Task: estimate the r²SCAN result for YCuGe2 (P21/m).
Answer: unscreened plasma energy of free electrons 2.59 eV, least unscreened plasma energy over polarisations 2.10 eV, lowest plasmon 15.67 eV, sunlight absorbed by an opaque piece 42 %, daylight through a 10 nm film 18 % and width of hyperbolic range 0.00 eV